First-principles data

| formula | space group | method | instantaneous local moment along one axis by DMFT on the frontier bands [μB] |
|---|---|---|---|
| CaV₂O₄ | Fddd, no. 70 | r2SCAN+DMFT on the frontier bands at 600 K | 1.99 |